| compound | space group | theory | remark | result |
|---|---|---|---|---|
| Ba4Mn3O10 | Cmce | r2SCAN+U | without LO-TO splitting | highest phonon wavenumber at q = 0 (without LO–TO splitting) 744 cm^-1 |
| Pb(001) on HfO2(−111) (baddeleyite structure) | - | r2SCAN+rVV10 | this method failed a lab check: a work of adhesion's change between two substrates | interfacial work of separation 0.45 J/m^2; effective work of adhesion min(W<sub>sep</sub>, 2γ_metal) 0.45 J/m^2; equilibrium wetting angle θ<sub>eq</sub> 92 degrees |